Calculated properties

formula	space group	case	functional	remark	result
ScTi2InC	P4/mmm, #123	-	PBEsol	-	softest optical mode frequency at q = 0 (negative if unstable) 142.4 cm^-1; ρph(300 K) in the ab plane 43.06 micro-ohm cm; ρc (phonon-limited, 300 K) 30.12 micro-ohm cm; electron-phonon coupling strength λ 0.319; electron mean free path λ (300 K) 4.718 nm
Rb5SbO5	C2, #5	-	r2SCAN	-	hull distance 56 meV per atom; E_coh per atom 3.36 eV atom⁻¹; density 4.42 g/cc; formation energy with SOC -1.497 eV atom⁻¹
Sc12MgNi6	Im-3, #204	-	r2SCAN	-	magnetic moment at the Sc site 0.06 Bohr magnetons; magnetic moment at the Mg site 0.05 Bohr magnetons; magnetic moment at the Ni site 0.05 Bohr magnetons
La2Cu4AlGe3	P-4m2, #115	-	r2SCAN	-	La 5d orbital occupancy per atom 2.3; occupied La 5d band centre relative to EF -2.52 eV; La 4f orbital occupancy per atom 0.2; occupied La 4f band centre relative to EF -1.88 eV; Cu 3d orbital occupancy per atom 9.7; occupied Cu 3d band centre relative to EF -3.43 eV
ordered In0.25Ga0.75N	Cm, #8	mobile holes (h⁺)	HSE06+SOC	-	highest power factor normalised by the relaxation time at 300 K 11 ×10¹⁰ W/(m K² s); highest power factor normalised by the relaxation time at 600 K 34 ×10¹⁰ W/(m K² s); highest power factor normalised by the relaxation time at 900 K 58 ×10¹⁰ W/(m K² s)
La2CuAgSi2	P-6m2, #187	-	r2SCAN	-	ωp 2.06 eV; square root of the mean-square Fermi velocity 3.73 ×10⁵ m/s; product of resistivity and mean free path 49.5 ×10⁻¹⁶ Ω m²; lowest Drude plasma frequency 0.84 eV; Drude plasma energy (maximum over directions) 2.45 eV; ρλ product along the best axis 36.3 ×10⁻¹⁶ Ω m²
ZnIn2	I4/mcm, #140	-	r2SCAN	-	real part of the dielectric function at 633 nm -45; dielectric loss factor ε″ at 633 nm wavelength 18
Mo9O26	P2/c	-	r2SCAN+U	the magnetic order is undecided	net magnetic moment μ 0.0 μ_B/atom